Calculated properties

r²SCAN+rVV10 run on Al2SbTe4 [#126] finished: constant-volume heat capacity (Cv, 50 K) = 77.7 J/(mol K), constant-volume heat capacity (Cv, 100 K) = 121.1 J/(mol K), constant-volume heat capacity (Cv, 200 K) = 154.7 J/(mol K), constant-volume heat capacity (Cv, 298 K) = 164.5 J/(mol K), constant-volume heat capacity (Cv, 600 K) = 172.2 J/(mol K), constant-volume heat capacity (Cv, 1000 K) = 173.6 J/(mol K)
r²SCAN+rVV10 run on InTe [R-3m] finished: entropy of lattice vibrations at 50 K = 20.6 J/(mol K), entropy of lattice vibrations at 100 K = 43.6 J/(mol K), entropy of lattice vibrations at 200 K = 74.2 J/(mol K), entropy of lattice vibrations at 298 K = 93.4 J/(mol K), entropy of lattice vibrations at 600 K = 127.8 J/(mol K), entropy of lattice vibrations at 1000 K = 153.0 J/(mol K); vs measured: InTe (I4/mcm): standard entropy 105.7 J/(mol K) (298 K)
r2SCAN meta-GGA run on Ag2Ga3 [#164] finished: ΔE_hull = 130 meV atom⁻¹, E_coh = 2.73 eV atom⁻¹, Fermi-level density of states = 0.33 per eV per atom, γ_band = 3.95 mJ/(mol K²), calculated density = 7.53 g/cm3
r2SCAN meta-GGA run on Ca2MgAu [#123] finished: ΔE_hull = 79 meV atom⁻¹, E_coh = 2.78 eV atom⁻¹, Fermi-level density of states = 0.67 per eV per atom, γ_band = 6.28 mJ/(mol K²), calculated density = 4.61 g/cm3, formation energy with SOC = -0.461 eV atom⁻¹
PBEsol+DMFT run on Ti6CrSb2 [#38], at 12 GPa finished: γ_el = 25.821 mJ/(mol K²)
PBEsol+DMFT run on Cr3Ge [#225], -1% biaxial strain in the (111) plane finished: γ_el = 15.500 mJ/(mol K²)
r2SCAN meta-GGA run on omega-hafnium (Hf) finished: entropy of lattice vibrations at 50 K = 6.3 J/(mol K), entropy of lattice vibrations at 100 K = 17.9 J/(mol K), entropy of lattice vibrations at 200 K = 33.4 J/(mol K), entropy of lattice vibrations at 298 K = 43.0 J/(mol K), entropy of lattice vibrations at 600 K = 60.2 J/(mol K), entropy of lattice vibrations at 1000 K = 72.9 J/(mol K); vs measured: Hf (α hexagonal, P63/mmc): standard entropy 43.6 J/(mol K)
r2SCAN meta-GGA run on schreibersite (triiron phosphide) (Fe3P) finished: ΔE_hull = 0.0 meV atom⁻¹, E_coh = 4.61 eV atom⁻¹, Fermi-level density of states = 0.49 per eV per atom, γ_band = 4.60 mJ/(mol K²), calculated density = 7.25 g/cm3; vs measured: density 7.11 g/cm³ (Fe3P type)